r²SCAN run on 1T-RhTe2 finished: unit cell volume = 74.21 Å³, number of atoms in the cell = 3
r²SCAN run on silver rhodium fluoride (Ag6RhF8) (R-3m, #166) finished: unit cell volume (hexagonal axes) = 636.8 Å³, number of atoms in the cell = 45, volume per atom = 14.15 Å³